## monoclinic NbBi3Y12O28 [C2/m, No. 12]
r2SCANh results
volume of the conventional unit cell (88 atoms): 1192 Å³

## Cs3RbAu2Sb2 [Pm]
PBEsol results
volume of the conventional unit cell: 315.1 Å³
number of atoms in the cell: 8
volume per atom: 39.39 Å³

## Ti2Si [P63/mmc]
r2SCAN results
volume of the conventional unit cell (Z = 2): 89.78 Å³
volume per atom: 14.96 Å³

## orthorhombic Ru2Si3
r2SCAN results
volume of the conventional unit cell (Z = 8): 548.8 Å³

## orthorhombic HgMg3S4 [Cmmm, No. 65]
HSE06 results
volume of the conventional unit cell: 296.6 Å³
number of formula units Z: 2

## orthorhombic SiS [Imma, No. 74]
r2SCAN+D3(BJ) results
volume of the conventional unit cell: 189.0 Å³
number of atoms in the cell: 8

## LiHTe [Ama2]
PET-OMAD-S (machine-learned potential) results
remark: doubtful: it relaxed to a cell whose proportions differ from the given one's by over 8%
volume of the conventional unit cell: 264.4 Å³
number of formula units Z: 4

## tetragonal AgScS2 [P-421m, No. 113]
PBEsol results
volume of the conventional unit cell (Z = 2): 148.1 Å³
volume per atom: 18.51 Å³

## monoclinic Ni3CoHf2Si4 [Cm, No. 8]
PBEsol results
volume of the conventional unit cell: 263.7 Å³
number of formula units Z: 2
volume per atom: 13.18 Å³

## orthorhombic In3PdBa4 [Pmm2, No. 25]
r2SCAN results
volume of the conventional unit cell: 313.0 Å³
number of formula units Z: 1

## cubic perovskite BiAlO3
PBEsol results
volume of the conventional unit cell (5 atoms): 52.88 Å³

## cubic SmLa3N4 [Pm-3m, No. 221]
PBEsol results
volume of the conventional unit cell: 140.2 Å³
number of atoms in the cell: 8
volume per atom: 17.52 Å³